Task: estimate the r2SCAN+rVV10 result for C8H6BrIN2O3 [P-1].
Answer: C44 4.1 GPa, C55 5.8 GPa, C66 18.4 GPa, C14 -1.9 GPa, C15 1.8 GPa and C16 -10.3 GPa

Task: estimate the r2SCAN+rVV10 result for Cs₃InO₃ (cesium indium oxide) [P2₁/c].
Answer: C46 2.2 GPa